La$_2$Pd$_{12}$Si$_7$ (space group P-3) by r2SCAN meta-GGA => mean Bader charge on lanthanum atoms 1.58 e, mean Bader charge on palladium atoms -0.54 e, mean Bader charge on silicon atoms 0.48 e
CuGeIrRh (space group F-43m) by r2SCAN meta-GGA => formation energy per atom -0.25 eV/atom
CoNiRuTa (space group Pmmm) by r2SCAN meta-GGA => Ta spin moment magnitude (with SOC) 0.19 Bohr magnetons, Co spin moment magnitude (with SOC) 1.46 Bohr magnetons, Ru spin moment magnitude (with SOC) 0.36 Bohr magnetons, total spin magnetic moment with spin-orbit coupling 1.52 μB per formula unit
AsAuSn (space group C2), mobile electrons by HSE06+SOC => maximum S²σ/τ at 300 K for abs(S) ≥ 100 μV/K 21 ×10¹⁰ W/(m K² s)